## lead titanium tin oxide (Pb$_2$TiSnO$_6$) (Fm$\bar{3}$m)
r²SCAN results
unit cell volume: 514.1 Å³
number of atoms in the cell: 40
volume per atom: 12.85 Å³

## rubidium potassium sodium antimonide (RbKNaSb) (P6$_3$mc)
HSEsol results
unit cell volume: 306.9 Å³
number of atoms in the cell: 8

## intermetallic Sc$_3$In$_2$Al (P4/mmm)
HSE06 results
unit cell volume (Z = 1): 128.1 Å³

## copper magnesium gallium sulfide (CuMg$_2$GaS$_4$) (I$\bar{4}$)
r²SCAN results
unit cell volume (16 atoms): 329.3 Å³

## calcium gadolinium selenide (CaGd$_3$Se$_4$) (Cmmm)
SevenNet-0 (machine-learned potential) results
remark: not the ground state
unit cell volume (Z = 2): 403.3 Å³

## CTe$_2$ (Pbcn)
HSE06+D3 results
unit cell volume: 463.8 Å³
number of formula units Z: 4

## AgCuCdSiTe4 (I-4)
r2SCAN+rVV10 results
unit cell volume (16 atoms): 466.7 Å³
volume per atom: 29.17 Å³

## layered LiNiO$_2$ (R$\bar{3}$m)
PET-OMat-S (machine-learned potential) results
unit cell volume (hexagonal axes): 104.1 Å³
number of atoms in the cell: 12
volume per atom: 8.674 Å³

## bcc Cs
B3LYP results
unit cell volume (2 atoms): 249.0 Å³
volume per atom: 124.5 Å³

## intermetallic Co$_3$PdPt$_2$ (P3m1)
revPBE results
unit cell volume (Z = 1): 82.77 Å³
volume per atom: 13.80 Å³

## ordered PbSi$_{0.5}$Ge$_{1.5}$ (P3m1)
MS-PBEl results
unit cell volume (6 atoms): 171.2 Å³

## MnCo$_2$Ir$_2$ZnGa$_2$ (P4mm)
MACE-MPA-0 (machine-learned potential) results
unit cell volume: 104.2 Å³
number of formula units Z: 1

## intermetallic CaPtCu$_4$ (P$\bar{6}$m2)
r²SCAN results
unit cell volume (Z = 1): 92.16 Å³

## calcium zirconium sulfide (CaZrS$_3$) (R3c)
r2SCAN+D3 results
unit cell volume (hexagonal axes): 694.8 Å³
number of formula units Z: 6

## BaTeF$_6$ (Fm$\bar{3}$m)
WC results
unit cell volume (32 atoms): 811.6 Å³
volume per atom: 25.36 Å³

## BaCN$_2$ (R$\bar{3}$m)
r2SCAN+rVV10 results
unit cell volume (hexagonal axes, 12 atoms): 192.6 Å³

## CuAu-ordered In$_{0.5}$Ga$_{0.5}$Sb
r2SCAN+rVV10 results
unit cell volume (4 atoms): 126.2 Å³

## C$_{24}$H$_{15}$F$_6$O$_8$BiS$_8$ (P$\bar{1}$)
HSE06+D3 results
unit cell volume (62 atoms): 717.6 Å³

## La2RuSe (R-3m)
MACE-MPA-0 (machine-learned potential) results
unit cell volume (hexagonal axes): 330.0 Å³
number of atoms in the cell: 12
volume per atom: 27.50 Å³

## ordered Zr$_{0.5}$Ti$_{0.5}$W$_6$ (Cmmm)
MACE-MPA-0 (machine-learned potential) results
unit cell volume (28 atoms): 459.5 Å³

## barium bismuth protactinium oxide (Ba$_2$BiPaO$_6$) (Fm$\bar{3}$m)
r²SCAN results
unit cell volume (Z = 4): 716.0 Å³

## chromium lead oxide (CrPbO$_4$) (Cmmm)
MACE-MPA-0 (machine-learned potential) results
unit cell volume: 146.5 Å³
number of atoms in the cell: 12

## vanadium nickel silicide (VNiSi) (P$\bar{6}$2m)
r²SCAN results
remark: not the ground state
unit cell volume (Z = 3): 109.6 Å³

## molybdenum arsenide (MoAs$_2$) (P$\bar{6}$m2)
MACE-MPA-0 (machine-learned potential) results
remark: doubtful: it relaxed to a cell whose proportions differ from the given one's by over 8%
unit cell volume: 55.96 Å³
number of atoms in the cell: 3

## intermetallic Ru$_2$Cu$_3$Al$_5$ (C2/m)
PET-MAD-S 1.6 (machine-learned potential) results
unit cell volume: 259.7 Å³
number of atoms in the cell: 20
volume per atom: 12.99 Å³

## Cu2B2SeS3 (C2)
r2SCAN+rVV10 results
unit cell volume: 233.4 Å³
number of formula units Z: 2

## intermetallic Cs$_3$RbAu$_4$ (Pm$\bar{3}$m)
r2SCAN-L results
unit cell volume: 380.3 Å³
number of formula units Z: 1

## Nb$_3$SnS$_5$Se$_3$ (P3m1)
rev-vdW-DF2 results
unit cell volume: 253.2 Å³
number of atoms in the cell: 12

## ordered Mg$_{0.5}$Hg$_{0.5}$Se (Pmn2$_1$)
r²SCAN results
unit cell volume: 205.8 Å³
number of atoms in the cell: 8

## Ba9Ca3La4Fe8O30 (P1)
r2SCAN+U results
unit cell volume: 826.2 Å³
number of atoms in the cell: 54

## sodium cadmium lead oxide (Na$_2$CdPbO$_4$) (I$\bar{4}$2m)
LDA results
unit cell volume (Z = 2): 257.1 Å³

## Mo (Im$\bar{3}$m)
PET-OMAD-S (machine-learned potential) results
unit cell volume: 30.66 Å³
number of atoms in the cell: 2